With r2SCAN with HSE06 band edges, we obtain for a substitutional Eu impurity at the La site in NbLaO4 (I41/a) (growth conditions giving the lowest defect formation energy) (remark: further charges may be stable) a defect formation energy at mid-gap of 0.07 eV.
Calculations on a Zr-on-Ba antisite in Ruddlesden–Popper Zr2Ba3O7 (at (0, 0, 0.19), Wyckoff 4e, for the growth condition that minimizes the defect's E_f) with r2SCAN with HSE06 band edges (remark: further charges may be stable) yield a defect formation energy at mid-gap of -0.34 eV.
Calculations on a substitutional Eu impurity at the La site in AlScLa2O6 (P21/c) (growth conditions giving the lowest defect formation energy) with r2SCAN with HSE06 band edges yield a defect formation energy at mid-gap of 0.22 eV.
With r2SCAN with HSE06 band edges, we obtain for a substitutional Zr impurity at the Sc site in AlScTeO6 (P-31c) (growth conditions giving the lowest defect formation energy) a defect formation energy at mid-gap of 0.21 eV.
Calculations on interstitial H in Ga2Te3 (Cc) (in the growth that favours it most) with r2SCAN+rVV10 with HSE06 band edges yield a defect formation energy at mid-gap of 1.52 eV.
Calculations on a substitutional Sn impurity at the Sb site in RhSbS3 (Pnma) (growth conditions giving the lowest defect formation energy) with r2SCAN with HSE06 band edges (remark: further charges may be stable) yield a defect formation energy at mid-gap of 0.27 eV.
With r2SCAN with HSE06 band edges, we obtain for a substitutional Co impurity at the Cu site in CuLaS2 (P21/c) (growth conditions giving the lowest defect formation energy) a defect formation energy at mid-gap of 0.52 eV.
With r2SCAN with HSE06 band edges, we obtain for a substitutional Tb impurity at the Ca site in Cu2CaS2 (P-3m1) (growth conditions giving the lowest defect formation energy) (remark: further charges may be stable) a defect formation energy at mid-gap of 0.83 eV.
With r2SCAN with HSE06 band edges, we obtain for In on Cd's site in AgCd2GaS4 (Pmn21) (in the growth that favours it most) (remark: further charges may be stable) a defect formation energy at mid-gap of -0.06 eV.
With r2SCAN with HSE06 band edges, we obtain for a substitutional P impurity at the Si site in Y2SrSi3O10 (P-1) (Wyckoff position 2i (0.38, 0.76, 0.63), at the chemical potential limit that most favours the defect) (remark: further charges may be stable) a defect formation energy at mid-gap of 0.02 eV.
With r2SCAN with HSE06 band edges, we obtain for a H interstitial defect in BiB3O6 (Pca21) (growth conditions giving the lowest defect formation energy) (remark: further charges may be stable) a defect formation energy at mid-gap of 0.97 eV.
With r2SCAN+rVV10 with HSE06 band edges, we obtain for a substitutional La impurity at the Sr site in Sr3GeO (Pnma) (Wyckoff 4c, x = 0.01, y = 0.25, z = 0.06, in the chemical potential limit that most favors the defect) a defect formation energy at mid-gap of 0.08 eV.
Calculations on a substitutional vanadium impurity at the Zn site in BeZn3Se4 (I-42m) (Wyckoff 4d, x = 0, y = 0.5, z = 0.25, most favourable chemical potentials for this defect) with r2SCAN with HSE06 band edges yield a defect formation energy at mid-gap of 1.24 eV.
With r2SCAN with HSE06 band edges, we obtain for a Li interstitial defect in polar orthorhombic ZrO2 (growth conditions giving the lowest defect formation energy) (remark: further charges may be stable) a defect formation energy at mid-gap of -0.06 eV.
With r2SCAN with HSE06 band edges, we obtain for a Sn-on-Pt antisite in SnPtCa2O6 (P21/c) (growth conditions giving the lowest defect formation energy) (remark: Its formation energy is below zero at every Fermi level, so either the crystal takes up this defect in bulk, or a competing phase that would limit it isn't listed) a defect formation energy at mid-gap of -0.33 eV.
Calculations on Nb on C's site in 4H-SiC (P63mc) (site 2a at 0 0 0.19, in the growth that favours it most) with r2SCAN with HSE06 band edges yield a defect formation energy at mid-gap of 9.12 eV.
Calculations on a substitutional Cl impurity at the O site in CrO3 (Ama2) (4b site (0.25, 0.28, 0.13), in equilibrium with the compound's decomposition products) with r2SCAN+rVV10 with HSE06 band edges yield a defect formation energy at mid-gap of 1.79 eV.
Calculations on a Te vacancy in Bi3AsTe6 (R3m) (at (0, 0, 0.7) on Wyckoff site 3a, growth optimized to form this defect) with r2SCAN+rVV10 with HSE06 band edges (remark: further charges may be stable) yield a defect formation energy at mid-gap of 1.06 eV.
With r2SCAN with HSE06 band edges, we obtain for O vacancy in Bi2ZnZrO6 (R3) (site 9b at 0.1 0.73 0.28, in the growth that favours it most) (remark: further charges may be stable) a defect formation energy at mid-gap of 1.02 eV.
Calculations on a substitutional Li impurity at the Cd site in CdAg2SiSe4 (I-42m) (growth conditions giving the lowest defect formation energy) with r2SCAN+rVV10 with HSE06 band edges (remark: further charges may be stable) yield a defect formation energy at mid-gap of 0.00 eV.
Calculations on a substitutional C impurity at the P site in ZnP4 (P41212) (8b site (0.07, 0.68, 0.8), under growth conditions most favorable to the defect) with r2SCAN with HSE06 band edges (remark: further charges may be stable) yield a defect formation energy at mid-gap of 1.65 eV.
Calculations on a Ga vacancy in Ga2Ca5Sb6 (Pbam) (growth conditions giving the lowest defect formation energy) with r2SCAN+rVV10 with HSE06 band edges yield a defect formation energy at mid-gap of 0.84 eV.
Calculations on a Cd vacancy in C12H12CdCl2N2O2 (P-1) (μi fixed by the host's decomposition phases) with r2SCAN+rVV10 with HSE06 band edges (remark: further charges may be stable) yield a defect formation energy at mid-gap of 4.03 eV.
Calculations on a substitutional Al impurity at the Mg site in Mg5B3O9F (Pnma) (Wyckoff 4c, x = 0.08, y = 0.25, z = 0.0, in the chemical potential limit that most favors the defect) with r2SCAN with HSE06 band edges yield a defect formation energy at mid-gap of 0.23 eV.
Calculations on Li on Zn's site in Zn5Se4S (R3m) (site 3a at 0 0 0, in the growth that favours it most) with r2SCAN with HSE06 band edges yield a defect formation energy at mid-gap of -0.29 eV.
With r2SCAN with HSE06 band edges, we obtain for an Y-on-Tb antisite in YTbRb2O4 (P-3m1) (growth conditions giving the lowest defect formation energy) a defect formation energy at mid-gap of -0.04 eV.
With r2SCAN with HSE06 band edges, we obtain for F on O's site in Dy2O3 (P-3m1) (site 2d at 1/3 2/3 0.65, in the growth that favours it most) a defect formation energy at mid-gap of -0.99 eV.
Calculations on a Zn-on-Cu antisite in stannite-type SnZnCu2Se4 (growth conditions giving the lowest defect formation energy) with r2SCAN with HSE06 band edges yield a defect formation energy at mid-gap of 0.25 eV.
With r2SCAN with HSE06 band edges, we obtain for interstitial Se in ThOSe (P4/nmm) (growth conditions giving the lowest defect formation energy) (remark: further charges may be stable) a defect formation energy at mid-gap of 4.19 eV.
Calculations on an Ag vacancy in Ag2ErTbSe4 (Cmm2) (growth conditions giving the lowest defect formation energy) with r2SCAN with HSE06 band edges yield a defect formation energy at mid-gap of -0.20 eV.
Calculations on interstitial Li in PdLi2O2 (Immm) (growth conditions giving the lowest defect formation energy) with r2SCAN with HSE06 band edges (remark: further charges may be stable) yield a defect formation energy at mid-gap of 1.71 eV.
Calculations on a Te vacancy in ordered BeTe0.5Se0.5 (I-42d) (growth conditions giving the lowest defect formation energy) with r2SCAN with HSE06 band edges yield a defect formation energy at mid-gap of 3.42 eV.